Simulation summary

L12 LuAl3 / r2SCAN meta-GGA / lightness in the CIE L*a*b* color space 83 / a* -2 / CIELAB yellow-blue coordinate b* 0.00 / CIELAB chroma C* 2